First-principles data

1. Ge2Si5Sn (space group Amm2, No. 38): PET-OMat-S (machine-learned potential) volume of the unit cell (16 atoms) 366.8 Å³
2. Al2NiSc (space group Cmcm, No. 63): PBEsol unit cell volume (16 atoms) 249.4 Å³, volume per atom 15.59 Å³
3. Ge4IrLa2Rh (space group Amm2, No. 38): r2SCAN unit cell volume 332.5 Å³, number of formula units Z 2
4. CaO6PbTi2 (space group Amm2, No. 38): r2SCAN volume of the unit cell (Z = 2) 254.8 Å³, volume per atom 12.74 Å³
5. Sr5Cr5Si6 (space group Cm): PBEsol unit-cell volume (Z = 2) 760.2 Å³
6. AlN6Sc5 (space group C2/m, No. 12): PBE volume of the unit cell 265.5 Å³, number of formula units Z 2
7. SiTaZr (space group Pnma, No. 62): PBEsol cell volume V 210.8 Å³, number of formula units Z 4, volume per atom 17.57 Å³
8. In5AlNP5 (space group Cm): r²SCAN0 conventional cell volume 540.7 Å³, number of atoms in the cell 24
9. Br6MgNaSc (space group P-31c, No. 163): r²SCAN+rVV10 unit cell volume (18 atoms) 507.4 Å³
10. B2CaIr3 (space group P6/mmm, No. 191): r2SCAN cell volume (6 atoms) 79.56 Å³, volume per atom 13.26 Å³
11. TiIrO4 (space group P21/c): PBEsol+U unit cell volume (12 atoms) 128.6 Å³, volume per atom 10.71 Å³
12. CNZr4 (space group F222, No. 22): MACE-MPA-0 (machine-learned potential) volume of the unit cell 401.8 Å³, number of atoms in the cell 24, volume per atom 16.74 Å³